Simulation summary

- orthorhombic CoNa₂GeO₄ (space group Pmn2₁, orthorhombic), at 300 kelvin: r²SCAN+U κL,a 14 W/m-K, lattice thermal conductivity along the b axis 6.1 W/m-K, lattice thermal conductivity κl in the c direction 9.5 W/m-K
- triclinic C₁₆H₂₆Cl₂CoN₂O₂ (space group P-1, triclinic): r²SCAN+rVV10 paramagnetic Curie temperature θp -2.6 K
- trigonal CoPt₅Mn₂ (space group P3m1, trigonal), (0001) in-plane biaxial strain of +1.5%: r²SCAN net magnetic moment μ 1.39 μB per atom
- tetragonal Sn₄FeMn (space group I422, tetragonal), cadmium atom occupying a manganese lattice site (Cd_{Mn}), substituted fraction x = 1/4: PBEsol+DMFT largest long-lived d-shell local moment in the paramagnetic state 3.086 Bohr magnetons, largest instantaneous d-shell magnetic moment 3.340 Bohr magnetons
- Cr3Si (space group Pm-3n), Ta substituting for Cr, 1 in 24: HSE06 electronic DOS in a window of about ±0.4 eV centered on the Fermi energy 0.457 states/eV per atom
- CsTiCl3 (space group C2/m): HSE06 calculated minimum direct band gap 2.52 eV
- monoclinic Ni₂Pd₃Co₄ (space group C2/m, monoclinic): PET-OMat-S (machine-learned potential) compression modulus 163 GPa
- tetragonal CdPd₅S (space group P4/mmm, tetragonal): r²SCAN, from the optical spectrum ħω_p (Drude) 3.19 eV
- SrSi7P10 (space group P1), Si on P's site, site 1a at 0.92 0.64 0.16: r²SCAN with HSE06 band edges ZPL energy for hole capture by the -1 charge state 0.81 eV, relaxation energy for hole capture in charge state -1 0.33 eV, average vibrational quantum for hole capture by a center of charge -1 25 meV, classical hole capture barrier from the configuration coordinate diagram (initial charge -1) 0.17 eV, emission peak energy for radiative hole capture in charge state -1 0.48 eV, emission FWHM at room temperature for hole capture in charge state -1 0.32 eV
- Ag2InSnSe4 (space group Pmn21): r²SCAN+rVV10 ⟨q_Bader⟩(Ag) 0.33 e, ⟨q_Bader⟩(In) 1.10 e, ⟨q_Bader⟩(Sn) 1.08 e, ⟨q_Bader⟩(Se) -0.71 e
- SrCaSe2 (space group P4/mmm): r²SCAN+rVV10 Sr-site Vzz 0.039 ×10²¹ V/m², asymmetry parameter of the electric field gradient at Sr 0.00, modulus of the strontium nuclear quadrupole coupling e²Qq/h 0.287 MHz, position of the highest-frequency peak in the strontium NQR spectrum 0.048 MHz, Ca-site Vzz -0.059 ×10²¹ V/m², asymmetry parameter of the electric field gradient at Ca 0.00
- SrSn (space group Cmcm), (001) surface, ending in SrSn over SrSn: r²SCAN WF 3.37 eV
- CaNi2As2 (space group I4/mmm), (001) surface, ending in half a plane of Ca over As: r²SCAN surface formation energy 0.88 J m⁻²
- Hf3Zr3Os4Hg3 (space group I4mm): r²SCAN ρ 14.64 g/cm3, E_compound − E_competing phases 53 meV/atom, cohesive energy Ec 5.86 eV atom⁻¹, total density of states (TDOS) at EF 0.48 per eV per atom
- tetragonal IrNi₂Sc₅ (space group I4/mcm, tetragonal): r²SCAN Ni-site Vzz 4.22 ×10²¹ V/m², asymmetry parameter of the electric field gradient at Ni 0.57, modulus of the nickel nuclear quadrupole coupling e²Qq/h 16.5 MHz, position of the highest-frequency peak in the nickel NQR spectrum 8.70 MHz
- Ba4Mg3Zn (space group P4/mmm): HSE06 elastic tensor component C33 27.96 GPa, elastic tensor component C44 17.22 GPa, ν (Hill average) 0.198, longitudinal wave velocity of the polycrystalline aggregate 3.096 km s⁻¹, transverse wave speed cT in a polycrystalline solid 1.900 km s⁻¹, Debye temperature ΘD from the average sound velocity 182.1 K